Simulation summary

r²SCAN predicts that RhCuLa2O6 (#148) (at 300 K) has a median free path (heat carriers) of 7.6 nm, a median speed (heat carriers) of 2.6 km/s and a median lifetime (heat carriers) of 3.2 ps.

r²SCAN predicts that Al3Gd2Ge4 (#64) has a field gradient Vzz (Gd) of 2.40 ×10²¹ V/m², a field gradient's asymmetry (Gd) of 0.76, a quadrupole coupling size (Gd) of 73.6 MHz and a highest NQR line (Gd) of 40.2 MHz.

HSE06 predicts that Hg3SnS4 (#215) (remark: without LO-TO splitting) has a highest zone-center phonon frequency of 267 cm-1.

r²SCAN gives the Sc9Te2(010) surface (#36) (top layer Sc, then Sc (out of 3 Sc), 2 Sc (out of 3 Sc) and Sc) a work function of 3.34 eV.

r²SCAN predicts that Bi2ZrSc3 (#115) has an elastic constant (C11) of 107 GPa, an elastic constant (C12) of 60.2 GPa, an elastic constant (C13) of 50.1 GPa, an elastic constant (C33) of 137 GPa, an elastic constant (C44) of 31.3 GPa and an elastic constant (C66) of 64.1 GPa.

AM05 gives InPdTa (#63) a density of states within about 0.2 eV of the Fermi level of 0.435 states/eV per atom.

r2SCAN shifted to the HSE06 gap gives PuCe2Ca3P6 (#12) a calculated onset above band gap of 0.21 eV, an onset of direct absorption at 10 per μm of 1.30 eV, a direct absorption at 589 nm of 48 per μm and an efficiency of an ideal solar cell 0.5 μm thick by direct absorption of 23.2 %.

r²SCAN gives HfGaScO5 (#10) a volume of 12.7 Å³/atom.

PBEsol predicts that K3CsH4 (#139) (at 4.5 GPa) has a lowest optical phonon at the zone centre (negative if imaginary) of 18.24 cm⁻¹, a mean electronic relative permittivity of 3.273, a long-wavelength refractive index (mean over directions) of 1.809 and a birefringence (extraordinary less ordinary index) of -0.008.

r2SCAN + SOC gives free carriers (electrons) in half-Heusler BiPtHo (remark: The undoped crystal's own electrons and holes change the coefficient by 10 μV/K or more up to 10¹⁹ per cm³ at 300 K, up to 10²⁰ at 600 K and up to 10²⁰ at 900 K, and the second set's often at heavier doping and lower temperature too. Those values hang on the overlap, and on giving electrons and holes the same relaxation time. In the DFT code and without spin-orbit coupling, HSE06 gives these bands no gap) a Seebeck coefficient at 900 K (doping 1e+18 per cm³) of -59 μV/K, a Seebeck coefficient at 900 K (doping 1e+19 per cm³) of -66 μV/K, a Seebeck coefficient at 900 K (doping 1e+20 per cm³) of -113 μV/K and a Seebeck coefficient at 900 K (doping 1e+21 per cm³) of -99 μV/K.

r²SCAN gives SrCaHf2O6 (Pmc21) (remark: signs depend on the cell's orientation) a piezoelectric strain coefficient (d15) of -1.8 pC/N, a piezoelectric strain coefficient (d24) of -2.5 pC/N, a piezoelectric strain coefficient (d31) of -1.1 pC/N, a piezoelectric strain coefficient (d32) of 0.5 pC/N and a piezoelectric strain coefficient (d33) of 0.5 pC/N.

r²SCAN gives Hf6GaAs2 (P-62m) a states at the Fermi level of 0.23 per eV per atom.

r²SCAN predicts that AgH3F4 (#167) has a mean Bader basin volume (Ag) of 19.1 Å³, a mean Bader basin volume (H) of 0.9 Å³ and a mean Bader basin volume (F) of 14.5 Å³.

r²SCAN gives NpPaZn2O8 (#12) a volume of 12.9 Å³/atom.

r²SCAN gives CuPd3Sr2Sb4 (#115) an interband ε2 (0.5 eV) of 64, an interband ε2 (0.75 eV) of 39, an interband ε2 (1 eV) of 30, an interband ε2 (1.25 eV) of 19, an interband ε2 (1.5 eV) of 11 and an interband ε2 (2 eV) of 6.0.

HSE06 gives Mg on the Si site next to O on the N site in β-Si3N4 (remark: the host may rearrange around Mg_Si–O_N(-3)) a transition level above valence band (-1/-3) of 5.51 eV and a transition level below conduction band (-1/-3) of 0.27 eV.